First-principles data

alpha-Bi2O2(SeO3) by r2SCAN with spin-orbit coupling => r²SCAN-calculated overall uniaxial share of spin polarisation at the conduction band edge 63 %, r2SCAN VBM valley splitting 0.000 meV
CdMgSTe [No. 25], -2.25% biaxial strain parallel to (100) by DFT (PBEsol) (remark: doubtful: it relaxed to a cell whose proportions differ from the given one's by over 8%) => lowest zone-centre optic mode frequency (negative when imaginary) 48.38 cm^-1, relative permittivity εr (electronic contribution, averaged over directions) 6.304, polarization-averaged long-wavelength refractive index 2.511